Computed values

With EAM (force field), we obtain for NiCu2Al2 [R3m] (remark: doubtful: it relaxed to a cell whose proportions differ from the given one's by over 8%) a volume of the unit cell (hexagonal axes, 15 atoms) of 205.1 Å³.
Calculations on Be7P3ON9 [#25] with r²SCAN+rVV10 yield a cell volume V of 153.0 Å³ and a number of atoms in the cell of 20.
With revPBE0, we obtain for LaAuO2 [#166] a conventional cell volume (hexagonal axes) of 235.2 Å³, a number of atoms in the cell of 12 and a volume per atom of 19.60 Å³.
Calculations on spinel Er2CdS4 with PBEsol yield a cell volume V (Z = 8) of 1350 Å³.
With r²SCAN+rVV10, we obtain for Tl2PbHfSe4 [#15] a conventional cell volume (Z = 4) of 894.7 Å³.
Calculations on ThCr2Si2-type CeNi2As2 with r2SCAN yield a volume of the conventional unit cell (10 atoms) of 167.2 Å³.
With HSE06, we obtain for clinoenstatite-type magnesium metagermanate a cell volume of 437.2 Å³ and a number of formula units Z of 8.
Calculations on berndtite (tin disulfide) [#164] with HSE06+D3 yield a volume of the conventional unit cell (Z = 1) of 70.13 Å³.
Calculations on SrMg2Ga2N4 [#8] with r2SCAN yield a cell volume V of 230.9 Å³ and a number of formula units Z of 2.
Calculations on molybdenum trioxide [#40] with r²SCAN+U yield a volume of the unit cell (16 atoms) of 208.2 Å³.
Calculations on LaYSiS5 [#129] with r²SCAN+rVV10 yield a volume of the conventional unit cell (16 atoms) of 337.9 Å³ and a volume per atom of 21.12 Å³.
With MACE-MPA-0 (machine-learned potential), we obtain for Sc4Pt2PdNi [#166] a unit cell volume (hexagonal axes) of 419.0 Å³, a number of formula units Z of 3 and a volume per atom of 17.46 Å³.
With r2SCAN, we obtain for ScHfRh2 [Fm-3m] a volume of the conventional unit cell (16 atoms) of 270.6 Å³.
Calculations on rubidium aluminum molybdate [#164] with PBEsol yield a unit-cell volume (12 atoms) of 201.0 Å³.
Calculations on Fe2Pt2Ni5 [#12] with r2SCAN yield a unit cell volume of 218.4 Å³ and a number of formula units Z of 2.
With HSE06, we obtain for monoclinic LaTaO4 [P21/c] a volume of the conventional unit cell (Z = 4) of 327.1 Å³ and a volume per atom of 13.63 Å³.
Calculations on Nb3Si2 [#127] with PBEsol yield a unit cell volume of 155.9 Å³, a number of atoms in the cell of 10 and a volume per atom of 15.59 Å³.
Calculations on Nd3ScO6 [R-3] with r2SCAN yield a volume of the unit cell (hexagonal axes, Z = 6) of 943.2 Å³.
Calculations on NbV3Rh12 [#229] with r2SCAN yield a volume of the conventional unit cell (Z = 2) of 440.1 Å³.
Calculations on Sc4TiVNi6 [#12] with r²SCAN+rVV10 yield a unit cell volume (24 atoms) of 351.1 Å³.
With rev-vdW-DF2, we obtain for HfMoVS6 [#149] a volume of the unit cell (Z = 1) of 166.7 Å³.
Calculations on CeHg3 [#194] with r2SCAN yield a volume of the conventional unit cell (Z = 2) of 202.6 Å³.
With r²SCAN+U, we obtain for ScCrF6 [#148] a conventional cell volume (hexagonal axes) of 322.3 Å³ and a number of atoms in the cell of 24.
Calculations on CaHo2ZrN4 [#139] with r2SCAN yield a volume of the conventional unit cell of 219.7 Å³ and a number of formula units Z of 2.